Simulation summary

r2SCAN shifted to the HSE06 gap gives Rb2Bi(ClO4)5 (space group P-1) an onset of direct absorption at 1 per μm of 6.13 eV, a calculated onset above band gap of 0.05 eV, an onset of direct absorption at 10 per μm of 6.40 eV, a direct absorption at 589 nm of 0.00 per μm and an efficiency of an ideal solar cell 0.5 μm thick by direct absorption of 0.0 %. r2SCAN+rVV10 shifted to the HSE06 gap predicts that C₁₀H₁₃NO (space group P1) has an onset of direct absorption at 1 per μm of 5.23 eV, a calculated onset above band gap of 0.06 eV, an onset of direct absorption at 10 per μm of 5.49 eV, a direct absorption at 589 nm of 0.00 per μm and an efficiency of an ideal solar cell 0.5 μm thick by direct absorption of 0.0 %. r2SCAN+U shifted to the HSE06 gap predicts that K₂CoF₅ (space group Pmmm) has an onset of direct absorption at 1 per μm of 4.79 eV, a calculated onset above band gap of 0.73 eV, an onset of direct absorption at 10 per μm of 4.83 eV, a direct absorption at 589 nm of 0.00 per μm and an efficiency of an ideal solar cell 0.5 μm thick by direct absorption of 0.0 %. r2SCAN+rVV10 shifted to the HSE06 gap predicts that C₁₃H₈BrNOS (space group P2₁) has an onset of direct absorption at 1 per μm of 3.38 eV, a calculated onset above band gap of 0.01 eV, an onset of direct absorption at 10 per μm of 3.38 eV, a direct absorption at 589 nm of 0.00 per μm and an efficiency of an ideal solar cell 0.5 μm thick by direct absorption of 1.6 %.